Computed values

Crystal; Space group; Method; Remark; Result
CrB-type VB; Cmcm; HSE06 + SOC; -; "Seebeck tensor component S_aa at 300 K without doping -15 μV K⁻¹; Seebeck tensor component S_aa at 600 K without doping -25 μV K⁻¹; Seebeck tensor component S_aa at 900 K without doping -32 μV K⁻¹; intrinsic S_bb(300 K) -23 μV K⁻¹; intrinsic S_bb(600 K) -41 μV K⁻¹; intrinsic S_bb(900 K) -52 μV K⁻¹"
AuSbTe; C2/c; HSE06 + SOC; -; "intrinsic Seebeck coefficient at 300 K 19 μV K⁻¹; intrinsic Seebeck coefficient at 600 K -60 μV K⁻¹; intrinsic Seebeck coefficient at 900 K -79 μV K⁻¹"
Ag5(AsO4)F2; Amm2; HSE06 + SOC; -; "intrinsic Seebeck coefficient at 600 K -637 μV K⁻¹; intrinsic Seebeck coefficient at 900 K -432 μV K⁻¹"
InYSe2; R-3m; r²SCAN + SOC; The undoped crystal's own electrons and holes change the coefficient by 10 μV/K or more up to 10¹⁸ per cm³ at 900 K, and the second set's often at heavier doping and lower temperature too. Those values hang on the gap, and on giving electrons and holes the same relaxation time. r2SCAN usually makes a gap too narrow. HSE06 gives these bands a gap of 1.15 eV; "Seebeck tensor component S_aa at 600 K without doping 27 μV K⁻¹; Seebeck tensor component S_aa at 900 K without doping 0 μV K⁻¹; Seebeck coefficient S_c of the undoped material at 600 K 737 μV K⁻¹; Seebeck coefficient S_c of the undoped material at 900 K 489 μV K⁻¹"
grumiplucite (HgBi2S4); -; r²SCAN + SOC; The undoped crystal's own electrons and holes change the coefficient by 10 μV/K or more up to 10¹⁸ per cm³ at 900 K, and the second set's often at heavier doping and lower temperature too. Those values hang on the gap, and on giving electrons and holes the same relaxation time. r2SCAN usually makes a gap too narrow. HSE06 gives these bands a gap of 1.35 eV; "intrinsic Seebeck coefficient at 600 K -390 μV K⁻¹; intrinsic Seebeck coefficient at 900 K -317 μV K⁻¹"
AuAgP3; C2/m; HSE06 + SOC; -; "intrinsic thermopower along the third most conductive direction at 300 K 503 μV K⁻¹; intrinsic thermopower along the third most conductive direction at 600 K 172 μV K⁻¹; intrinsic thermopower along the third most conductive direction at 900 K 41 μV K⁻¹"
Hg2GeSe4; I-4; r²SCAN + SOC; The undoped crystal's own electrons and holes change the coefficient by 10 μV/K or more up to 10¹⁹ per cm³ at 900 K, and the second set's often at heavier doping and lower temperature too. Those values hang on the gap, and on giving electrons and holes the same relaxation time. r2SCAN usually makes a gap too narrow. HSE06 gives these bands a gap of 1.14 eV; "Seebeck tensor component S_aa at 600 K without doping -453 μV K⁻¹; Seebeck tensor component S_aa at 900 K without doping -301 μV K⁻¹; Seebeck coefficient S_c of the undoped material at 600 K -441 μV K⁻¹; Seebeck coefficient S_c of the undoped material at 900 K -294 μV K⁻¹"
AuCuTeSe3; P2_1/m; r²SCAN + SOC; The undoped crystal's own electrons and holes change the coefficient by 10 μV/K or more up to 10¹⁹ per cm³ at 300 K, up to 10²⁰ at 600 K and up to 10²⁰ at 900 K, and the second set's often at heavier doping and lower temperature too. Those values, of which some even have their sign reversed, hang on the gap, and on giving electrons and holes the same relaxation time. r2SCAN usually makes a gap too narrow. HSE06 gives these bands a gap of 0.37 eV; "intrinsic thermopower along the third most conductive direction at 300 K 203 μV K⁻¹; intrinsic thermopower along the third most conductive direction at 600 K 156 μV K⁻¹; intrinsic thermopower along the third most conductive direction at 900 K 119 μV K⁻¹"
BaAg2SnSe4; I222; r²SCAN + SOC; The undoped crystal's own electrons and holes change the coefficient by 10 μV/K or more up to 10¹⁸ per cm³ at 600 K and up to 10¹⁹ at 900 K, and the second set's often at heavier doping and lower temperature too. Those values hang on the gap, and on giving electrons and holes the same relaxation time. r2SCAN usually makes a gap too narrow. HSE06 gives these bands a gap of 0.88 eV; "Seebeck coefficient S_c of the undoped material at 300 K -152 μV K⁻¹; Seebeck coefficient S_c of the undoped material at 600 K -85 μV K⁻¹; Seebeck coefficient S_c of the undoped material at 900 K -40 μV K⁻¹"
BiSrBS4; C2/m; r²SCAN + SOC; -; "intrinsic S(900 K) along the σ_max axis -448 μV K⁻¹; zero-doping Seebeck coefficient at 900 K in the second most conductive principal direction 930 μV K⁻¹; intrinsic thermopower along the third most conductive direction at 900 K -26 μV K⁻¹"
Ga4HgAs4S; R3m; r²SCAN + SOC; The undoped crystal's own electrons and holes change the coefficient by 10 μV/K or more up to 10¹⁸ per cm³ at 900 K, and the second set's often at heavier doping and lower temperature too. Those values hang on the gap, and on giving electrons and holes the same relaxation time. r2SCAN usually makes a gap too narrow. HSE06 gives these bands a gap of 1.01 eV; "Seebeck tensor component S_aa at 300 K without doping -577 μV K⁻¹; Seebeck tensor component S_aa at 600 K without doping -338 μV K⁻¹; Seebeck tensor component S_aa at 900 K without doping -230 μV K⁻¹; Seebeck coefficient S_c of the undoped material at 300 K -972 μV K⁻¹; Seebeck coefficient S_c of the undoped material at 600 K -515 μV K⁻¹; Seebeck coefficient S_c of the undoped material at 900 K -358 μV K⁻¹"
montroydite (HgO); Pnma; r²SCAN + SOC; -; "Seebeck tensor component S_aa at 900 K without doping -449 μV K⁻¹; intrinsic S_bb(900 K) 570 μV K⁻¹; Seebeck coefficient S_c of the undoped material at 900 K -736 μV K⁻¹"
half-Heusler SnPdHf; -; r²SCAN + SOC; The undoped crystal's own electrons and holes change the coefficient by 10 μV/K or more up to 10¹⁹ per cm³ at 600 K and up to 10²⁰ at 900 K, and the second set's often at heavier doping and lower temperature too. Those values, of which some even have their sign reversed, hang on the gap, and on giving electrons and holes the same relaxation time. HSE06 gives these bands a gap of 0.57 eV; "intrinsic Seebeck coefficient at 300 K -107 μV K⁻¹; intrinsic Seebeck coefficient at 600 K -50 μV K⁻¹; intrinsic Seebeck coefficient at 900 K -33 μV K⁻¹"
CdSr2As2; Cmc2_1; HSE06 + SOC; -; "Seebeck tensor component S_aa at 600 K without doping -256 μV K⁻¹; Seebeck tensor component S_aa at 900 K without doping -209 μV K⁻¹; intrinsic S_bb(600 K) -720 μV K⁻¹; intrinsic S_bb(900 K) -492 μV K⁻¹; Seebeck coefficient S_c of the undoped material at 600 K -876 μV K⁻¹; Seebeck coefficient S_c of the undoped material at 900 K -584 μV K⁻¹"
GaAl4Sb5; Imm2; r²SCAN + SOC; The undoped crystal's own electrons and holes change the coefficient by 10 μV/K or more up to 10¹⁸ per cm³ at 900 K, and the second set's often at heavier doping and lower temperature too. Those values hang on the gap, and on giving electrons and holes the same relaxation time. r2SCAN usually makes a gap too narrow. HSE06 gives these bands a gap of 1.38 eV; "Seebeck tensor component S_aa at 600 K without doping -381 μV K⁻¹; Seebeck tensor component S_aa at 900 K without doping -256 μV K⁻¹; intrinsic S_bb(600 K) 85 μV K⁻¹; Seebeck coefficient S_c of the undoped material at 600 K -142 μV K⁻¹; Seebeck coefficient S_c of the undoped material at 900 K -74 μV K⁻¹"
SnCuLu; P6_3mc; r²SCAN + SOC; The undoped crystal's own electrons and holes change the coefficient by 10 μV/K or more up to 10²¹ per cm³ at 300 K, up to 10²¹ at 600 K and up to 10²¹ at 900 K, and the second set's often at heavier doping and lower temperature too. Those values, of which some even have their sign reversed, hang on the overlap, and on giving electrons and holes the same relaxation time. r2SCAN can close a real gap. HSE06 gives these bands no gap; "intrinsic Seebeck coefficient at 300 K -11 μV K⁻¹; intrinsic Seebeck coefficient at 600 K -22 μV K⁻¹; intrinsic Seebeck coefficient at 900 K -29 μV K⁻¹"
ZrCaN2; R-3m; r²SCAN + SOC; The undoped crystal's own electrons and holes change the coefficient by 10 μV/K or more up to 10¹⁸ per cm³ at 900 K, and the second set's often at heavier doping and lower temperature too. Those values hang on the gap, and on giving electrons and holes the same relaxation time. r2SCAN usually makes a gap too narrow. HSE06 gives these bands a gap of 1.38 eV; "Seebeck tensor component S_aa at 600 K without doping -178 μV K⁻¹; Seebeck tensor component S_aa at 900 K without doping -154 μV K⁻¹; Seebeck coefficient S_c of the undoped material at 600 K -459 μV K⁻¹; Seebeck coefficient S_c of the undoped material at 900 K -335 μV K⁻¹"
Cu2ZnSnS4; Pmn21; r²SCAN + SOC; The undoped crystal's own electrons and holes change the coefficient by 10 μV/K or more up to 10¹⁹ per cm³ at 600 K and up to 10²⁰ at 900 K, and the second set's often at heavier doping and lower temperature too. Those values, of which some even have their sign reversed, hang on the gap, and on giving electrons and holes the same relaxation time. r2SCAN usually makes a gap too narrow. HSE06 gives these bands a gap of 1.22 eV; "Seebeck tensor component S_aa at 300 K without doping -276 μV K⁻¹; Seebeck tensor component S_aa at 600 K without doping -169 μV K⁻¹; Seebeck tensor component S_aa at 900 K without doping -127 μV K⁻¹; intrinsic S_bb(300 K) -599 μV K⁻¹; intrinsic S_bb(600 K) -302 μV K⁻¹; intrinsic S_bb(900 K) -200 μV K⁻¹"
Cd2HgSe3; Cc; r²SCAN + SOC; The undoped crystal's own electrons and holes change the coefficient by 10 μV/K or more up to 10¹⁸ per cm³ at 600 K and up to 10¹⁹ at 900 K, and the second set's often at heavier doping and lower temperature too. Those values, of which some even have their sign reversed, hang on the gap, and on giving electrons and holes the same relaxation time. r2SCAN usually makes a gap too narrow. HSE06 gives these bands a gap of 0.81 eV; "intrinsic Seebeck coefficient at 300 K -517 μV K⁻¹; intrinsic Seebeck coefficient at 600 K -253 μV K⁻¹; intrinsic Seebeck coefficient at 900 K -169 μV K⁻¹"
Au5Cs7O2; Immm; r²SCAN + SOC; The undoped crystal's own electrons and holes change the coefficient by 10 μV/K or more up to 10¹⁹ per cm³ at 900 K, and the second set's often at heavier doping and lower temperature too. Those values, of which some even have their sign reversed, hang on the gap, and on giving electrons and holes the same relaxation time. r2SCAN usually makes a gap too narrow. HSE06 gives these bands a gap of 1.71 eV; "Seebeck tensor component S_aa at 600 K without doping -536 μV K⁻¹; Seebeck tensor component S_aa at 900 K without doping -406 μV K⁻¹; intrinsic S_bb(600 K) -820 μV K⁻¹; intrinsic S_bb(900 K) -612 μV K⁻¹; Seebeck coefficient S_c of the undoped material at 600 K -913 μV K⁻¹; Seebeck coefficient S_c of the undoped material at 900 K -640 μV K⁻¹"
Ba2GeAs2; P2_1/c; r²SCAN + SOC; The undoped crystal's own electrons and holes change the coefficient by 10 μV/K or more up to 10¹⁸ per cm³ at 600 K and up to 10¹⁹ at 900 K, and the second set's often at heavier doping and lower temperature too. Those values, of which some even have their sign reversed, hang on the gap, and on giving electrons and holes the same relaxation time. r2SCAN usually makes a gap too narrow. HSE06 gives these bands a gap of 0.91 eV; "intrinsic S(600 K) along the σ_max axis -429 μV K⁻¹; intrinsic S(900 K) along the σ_max axis -287 μV K⁻¹; zero-doping Seebeck coefficient at 600 K in the second most conductive principal direction -455 μV K⁻¹; zero-doping Seebeck coefficient at 900 K in the second most conductive principal direction -404 μV K⁻¹; intrinsic thermopower along the third most conductive direction at 600 K 519 μV K⁻¹; intrinsic thermopower along the third most conductive direction at 900 K 351 μV K⁻¹"
InTeSe3; P2_1/m; r²SCAN + SOC; The undoped crystal's own electrons and holes change the coefficient by 10 μV/K or more up to 10²¹ per cm³ at 300 K, up to 10²¹ at 600 K and up to 10²¹ at 900 K, and the second set's often at heavier doping and lower temperature too. Those values hang on the overlap, and on giving electrons and holes the same relaxation time. r2SCAN can close a real gap. HSE06 gives these bands no gap; "intrinsic thermopower along the third most conductive direction at 300 K 133 μV K⁻¹; intrinsic thermopower along the third most conductive direction at 600 K 199 μV K⁻¹; intrinsic thermopower along the third most conductive direction at 900 K 197 μV K⁻¹"
PbO2; C2/m; r²SCAN + SOC; The undoped crystal's own electrons and holes change the coefficient by 10 μV/K or more up to 10¹⁹ per cm³ at 300 K, up to 10²⁰ at 600 K and up to 10²¹ at 900 K, and the second set's often at heavier doping and lower temperature too. Those values, of which some even have their sign reversed, hang on the gap, and on giving electrons and holes the same relaxation time. r2SCAN usually makes a gap too narrow. HSE06 gives these bands a gap of 0.77 eV; "intrinsic Seebeck coefficient at 300 K -158 μV K⁻¹; intrinsic Seebeck coefficient at 600 K -110 μV K⁻¹; intrinsic Seebeck coefficient at 900 K -101 μV K⁻¹"
Si2Te; Cmcm; r²SCAN + SOC; The undoped crystal's own electrons and holes change the coefficient by 10 μV/K or more up to 10²⁰ per cm³ at 300 K, up to 10²⁰ at 600 K and up to 10²⁰ at 900 K, and the second set's often at heavier doping and lower temperature too. Those values, of which some even have their sign reversed, hang on the overlap, and on giving electrons and holes the same relaxation time. r2SCAN can close a real gap. HSE06 gives these bands a gap of 0.05 eV; "Seebeck tensor component S_aa at 300 K without doping 9 μV K⁻¹; Seebeck tensor component S_aa at 600 K without doping -9 μV K⁻¹; Seebeck tensor component S_aa at 900 K without doping -12 μV K⁻¹; intrinsic S_bb(300 K) 52 μV K⁻¹; intrinsic S_bb(600 K) 78 μV K⁻¹; intrinsic S_bb(900 K) 74 μV K⁻¹"